Q: What does r²SCAN+U give for Nb<sub>3</sub>V<sub>3</sub>O<sub>8</sub> (space group P2/m)?
A: The net moment per formula unit is 0.00 μB.

Q: What does r2SCAN give for W4Tc (space group I4/mmm)?
A: The net moment per formula unit is 0.00 μB.

Q: What does HSE06 give for MnRh2Sb (space group I4/mmm)?
A: The net moment per formula unit is 4.64 μB.

Task: estimate the PBE result for Zr<sub>5</sub>Ti<sub>2</sub>Mo<sub>9</sub>Si<sub>2</sub> (space group P3m1).
Answer: net moment per formula unit 0.00 μB

Task: estimate the r2SCAN result for ZrCr<sub>3</sub>N<sub>4</sub> (space group Cmmm) (remark: another spin order may be lower).
Answer: net moment per formula unit 8.52 μB

Task: estimate the r²SCAN+rVV10 result for KCu2NbSe4 (space group Ama2).
Answer: net moment per formula unit 0.00 μB

Task: estimate the HSE06 result for La<sub>3</sub>Cu<sub>3</sub>Bi<sub>4</sub> (space group I-43d).
Answer: net moment per formula unit 0.00 μB

Task: estimate the r2SCAN result for Ti<sub>6</sub>InGa (space group Pm-3).
Answer: net moment per formula unit 0.00 μB

Task: estimate the PBE result for SrLa<sub>2</sub>Au<sub>3</sub>Si<sub>3</sub> (space group P-6m2).
Answer: net moment per formula unit 0.00 μB

Q: What does BEEF-vdW give for NiFBr (space group P2<sub>1</sub>/m) (remark: another spin order may be lower)?
A: The net moment per formula unit is 2.00 μB.

Q: What does r²SCAN+rVV10 give for Sn(SeO<sub>3</sub>)<sub>2</sub> (space group P-3)?
A: The net moment per formula unit is 0.00 μB.

Q: What does r2SCAN give for Sr<sub>2</sub>FePbO<sub>6</sub> (space group I4/m) (remark: not the ground state)?
A: The net moment per formula unit is 3.97 μB.

Q: What does LDA give for FePtNi<sub>2</sub> (space group P4/mmm)?
A: The net moment per formula unit is 4.55 μB.

Task: estimate the PBEsol result for Ti3Mo2Co (space group P4/mmm).
Answer: net moment per formula unit 0.18 μB

Q: What does r²SCAN-L give for Pt2MoS6 (space group C2/m) (remark: another spin order may be lower)?
A: The net moment per formula unit is 2.00 μB.

Q: What does HSE06 give for LaCeInGe<sub>2</sub> (space group Cmmm) (remark: another spin order may be lower)?
A: The net moment per formula unit is 1.01 μB.

Q: What does r2SCAN give for LiHf<sub>4</sub>Ta<sub>14</sub>Re<sub>16</sub>Bi<sub>4</sub> (space group P4/mmm)?
A: The net moment per formula unit is 0.00 μB.

Task: estimate the r2SCAN result for SrHf<sub>2</sub>(CN<sub>2</sub>)<sub>5</sub> (space group Pmmm).
Answer: net moment per formula unit 0.00 μB

Task: estimate the PBE result for K<sub>2</sub>OsO<sub>2</sub>Br<sub>4</sub> (space group I4/mmm).
Answer: net moment per formula unit 0.00 μB

Q: What does r2SCAN give for MgPd<sub>3</sub>B (space group Pnma)?
A: The net moment per formula unit is 0.00 μB.

Task: estimate the r2SCAN result for OsGa (space group Pm-3m).
Answer: net moment per formula unit 0.00 μB

Task: estimate the r²SCAN+U+rVV10 result for MnZrCl<sub>6</sub> (space group R-3).
Answer: net moment per formula unit 0.00 μB

Q: What does r2SCAN give for Cu<sub>9</sub>O<sub>8</sub> (space group Pmmm)?
A: The net moment per formula unit is 0.00 μB.

Task: estimate the r²SCAN+rVV10 result for CsGeI<sub>2</sub>Br (space group Cm).
Answer: net moment per formula unit 0.00 μB